DFT results

Compound & Space group & Functional & Result \\
\hline
BeSiAsP & I2₁2₁2₁ & DFT (r2SCAN) & centroid of the Be-projected phonon DOS 498 cm⁻¹; centroid of the Si-projected phonon DOS 361 cm⁻¹; centroid of the As-projected phonon DOS 191 cm⁻¹; centroid of the P-projected phonon DOS 314 cm⁻¹ \\
HfNbGe & Pnma & DFT (r2SCAN) & mean Bader basin volume V_Bader of Hf 15.6 Å³; mean Bader basin volume V_Bader of Nb 17.7 Å³; mean Bader basin volume V_Bader of Ge 21.3 Å³ \\